r²SCAN gives NaGaSe2 (P-3m1) a unit cell volume (4 atoms) of 85.97 Å³ and a volume per atom of 21.49 Å³.
GGA-PBE gives BaLu3NO4 (Cmc21) a conventional cell volume of 540.7 Å³ and a number of atoms in the cell of 36.
r²SCAN predicts that LiHCl2 (Pmn21) has a volume of the conventional unit cell (8 atoms) of 135.7 Å³.
GGA-PBEsol gives Ba2CuFO2 (R-3m) a volume of the unit cell (hexagonal axes, Z = 3) of 378.7 Å³.
GGA-PBEsol predicts that Fe3SnY3 (Cmcm) has a unit cell volume of 542.3 Å³ and a number of atoms in the cell of 28.
PET-OMat-S (machine-learned potential) predicts that F6PbPt (R-3) has a unit cell volume (hexagonal axes, 24 atoms) of 412.4 Å³ and a volume per atom of 17.18 Å³.
r²SCAN predicts that MgZnSi2O6 (Pbcn) has a unit-cell volume of 439.6 Å³ and a number of atoms in the cell of 40.
r²SCAN predicts that AsCoFe (F-43m) has a conventional cell volume (Z = 4) of 165.6 Å³.